{"compound": "Hf2Ti2IrCu", "space_group": "P4/mmm, tetragonal", "method": "PET-MAD-S 1.6 (machine-learned potential)", "conventional cell volume [Å³]": 101.8, "number of formula units Z": 1}
{"compound": "YbMgNi4", "space_group": "F-43m, cubic", "method": "r2SCAN+rVV10", "unit cell volume [Å³]": 325.7, "number of atoms in the cell": 24}